DFT results

Calculations on LiCaAl4 (F-43m) with r²SCAN yield a cell volume of 477.1 Å³ and a number of atoms in the cell of 24.

Calculations on C4H5N3O2 (P1) with PET-OMat-S+D3(BJ) (machine-learned potential) yield a cell volume V of 131.5 Å³, a number of formula units Z of 1 and a volume per atom of 9.393 Å³.

Calculations on Ruddlesden-Popper Sr2TiO4 (I4/mmm) with PBE0 yield a volume of the conventional unit cell (Z = 2) of 188.9 Å³.

Calculations on RuAl5 (P4/mmm) with LDA yield a volume of the unit cell (Z = 1) of 90.71 Å³.

Calculations on SrAgBi (F-43m) with PET-MAD-S 1.6 (machine-learned potential) yield a unit cell volume (12 atoms) of 366.1 Å³.

With PBEsol, we obtain for In2Ga2Al2Sb5As (P1) a volume of the conventional unit cell (Z = 1) of 353.5 Å³.

Calculations on K2PtBi2 (Cmcm) with r2SCAN+rVV10 yield a conventional cell volume of 662.4 Å³ and a number of formula units Z of 4.

With r²SCAN, we obtain for Hf2MoSb (P4/mmm) a cell volume V of 79.28 Å³ and a number of formula units Z of 1.

With r²SCAN, we obtain for K2NaVO4 (C2/m) a volume of the conventional unit cell (32 atoms) of 511.7 Å³ and a volume per atom of 15.99 Å³.

With HSE06, we obtain for Sn9Si (R3m) a unit cell volume (hexagonal axes) of 1006 Å³ and a number of atoms in the cell of 30.

Calculations on GeBi3InSe7 (P3m1) with r2SCAN+rVV10 yield a unit cell volume of 325.0 Å³ and a number of formula units Z of 1.

Calculations on RbCuH2 (P4/mmm) with r²SCAN yield a volume of the conventional unit cell of 76.36 Å³ and a number of formula units Z of 1.

Calculations on Mg2GeO4 (Imma) with r²SCAN yield a conventional cell volume (Z = 4) of 289.0 Å³.

Calculations on Fr3OI (P63/mmc) with PET-MAD-S 1.6+D3(BJ) (machine-learned potential) yield a cell volume V of 426.6 Å³, a number of atoms in the cell of 10 and a volume per atom of 42.66 Å³.

Calculations on Sc5InN6 (P-3m1) with PBEsol yield a unit-cell volume (Z = 1) of 136.4 Å³ and a volume per atom of 11.37 Å³.

With LDA, we obtain for VCoFe (P4/nmm) a conventional cell volume of 65.26 Å³ and a number of atoms in the cell of 6.

Calculations on Sn3GeS2Se6 (P3m1) with LDA yield a conventional cell volume of 276.8 Å³ and a number of formula units Z of 1.

Calculations on BaSr3Hf2Se8 (Pm) with PBEsol yield a volume of the conventional unit cell of 420.0 Å³ and a number of atoms in the cell of 14.

Calculations on SiCl2 (C2/c) with r2SCAN+rVV10 yield a cell volume V (Z = 24) of 2084 Å³.

Calculations on NaAuGe (Imm2) with r²SCAN yield a cell volume (Z = 4) of 241.7 Å³ and a volume per atom of 20.14 Å³.

With r2SCAN+rVV10+SOC, we obtain for HfZr5In3N3 (Cm) a unit-cell volume (Z = 2) of 412.9 Å³.

Calculations on Bi2OCl2F2 (C2/m) with r2SCAN+rVV10 yield a unit cell volume (28 atoms) of 544.3 Å³.

With r2SCAN+rVV10, we obtain for GdCu2Ge2 (I4/mmm) a unit-cell volume (10 atoms) of 166.8 Å³ and a volume per atom of 16.68 Å³.

Calculations on ScZrIr2 (Fm-3m) with LDA yield a conventional cell volume of 263.9 Å³, a number of formula units Z of 4 and a volume per atom of 16.50 Å³.

With r²SCAN, we obtain for Na2CaHg (P4mm) a volume of the unit cell of 384.0 Å³ and a number of formula units Z of 3.

Calculations on SrAl2S4 (I422) with MACE-MPA-0+D3(BJ) (machine-learned potential) yield a unit cell volume (Z = 2) of 319.7 Å³.

Calculations on cubic perovskite BaNbO3 (Pm-3m) with PET-MAD-S 1.6 (machine-learned potential) yield a conventional cell volume (5 atoms) of 69.04 Å³.

Calculations on Ti3GeN (Cmcm) with SevenNet-0 (machine-learned potential) yield a unit cell volume of 273.3 Å³ and a number of formula units Z of 4.

With MACE-MPA-0 (machine-learned potential), we obtain for MgCd3O4 (Pm-3m) a cell volume of 102.8 Å³ and a number of formula units Z of 1.

With PBE, we obtain for Hf2Zr3SiCN3 (Imm2) a cell volume of 273.7 Å³, a number of atoms in the cell of 20 and a volume per atom of 13.69 Å³.

Calculations on Ba3Tm2O5Cl2 (I4/mmm) with r²SCAN yield a unit cell volume (24 atoms) of 472.1 Å³.

With LDA, we obtain for Ca2RhAl3 (R-3m) a volume of the unit cell (hexagonal axes) of 334.1 Å³ and a number of formula units Z of 3.